Simulation summary

Within r2SCAN+rVV10, monoclinic NiPS4 [C2/m] is found to have a magnetisation μ_0M of 0.11 T and a spin polarisation P(E_F) of 87 %.